Simulation summary

| Compound | Space group | Method | Remark | Result |
|---|---|---|---|---|
| PdSeS | No. 29 | PET-MAD-S 1.6 (machine-learned potential) | doubtful: it relaxed to a cell whose proportions differ from the given one's by over 8% | unit cell volume 253.1 Å³; number of atoms in the cell 12; volume per atom 21.09 Å³ |
| Heusler ScCu2In | No. 225 | PBE | - | unit cell volume (16 atoms) 265.7 Å³ |
| Ca3Al3NbSi2O14 | P321 | HSE06 | - | conventional cell volume 273.5 Å³; number of formula units Z 1; volume per atom 11.89 Å³ |
| InBiSb2S3Te3 | No. 6 | SevenNet-0+D3(BJ) (machine-learned potential) | - | unit cell volume 278.9 Å³; number of atoms in the cell 10 |
| MgHfN2 | I41/amd | r2SCAN | - | unit cell volume (Z = 4) 178.4 Å³ |
| Be2SnSiAs4 | No. 82 | r2SCAN | - | unit cell volume 329.4 Å³; number of formula units Z 2 |
| ytterbium hexaboride | No. 221 | B3LYP | - | conventional cell volume (Z = 1) 71.33 Å³ |
| HgPb3Se4 | No. 215 | HSE06 | - | cell volume (8 atoms) 299.2 Å³ |
| Mn3Pd5 | No. 65 | r2SCAN | - | cell volume V 237.3 Å³; number of formula units Z 2 |
| BaYBi | I4/mmm | PBEsol | - | unit cell volume (Z = 4) 433.5 Å³ |
| NiCoMnMo4B7N7SeS7Cl6 | No. 143 | r2SCAN+rVV10 | - | unit-cell volume (70 atoms) 1121 Å³ |
| LaMn2B2 | No. 69 | PBEsol | - | volume of the unit cell 276.6 Å³; number of atoms in the cell 20; volume per atom 13.83 Å³ |
| potassium peroxydisulfate | No. 2 | HSE06 | - | cell volume V 196.3 Å³; number of atoms in the cell 12 |
| NbF4 | C2/m | r2SCAN+rVV10 | - | conventional cell volume 259.6 Å³; number of formula units Z 4 |
| rhombohedral LN | No. 161 | LDA | - | unit cell volume (hexagonal axes) 304.9 Å³; number of formula units Z 6; volume per atom 10.16 Å³ |
| RbTl2NbSe4 | No. 121 | r2SCAN | - | unit-cell volume 527.3 Å³; number of formula units Z 2 |
| FeSi2 | Cmce | CHGNet 0.3.0+D3(BJ) (machine-learned potential) | - | volume of the conventional unit cell (48 atoms) 577.0 Å³; volume per atom 12.02 Å³ |
| In4BSc3N8 | P3m1 | revTPSS | - | unit cell volume (Z = 1) 229.3 Å³ |
| chalcopyrite BeSiAs2 | No. 122 | PBEsol | - | unit cell volume 301.2 Å³; number of formula units Z 4 |
| TaTiWC3 | No. 44 | MACE-MPA-0 (machine-learned potential) | - | unit cell volume (Z = 2) 126.8 Å³ |
| HfTaMn | No. 74 | r2SCAN | - | unit cell volume 207.7 Å³; number of atoms in the cell 12; volume per atom 17.31 Å³ |
| CsAg7Bi8F32 | No. 139 | PBEsol | - | unit cell volume (Z = 2) 1488 Å³; volume per atom 15.50 Å³ |
| Sr5Bi2O2 | No. 123 | r2SCAN | - | unit-cell volume 260.6 Å³; number of formula units Z 1 |
| layered antiperovskite Li7O2Br3 | No. 139 | vdW-DF3-opt1 | - | unit cell volume 328.1 Å³; number of atoms in the cell 24 |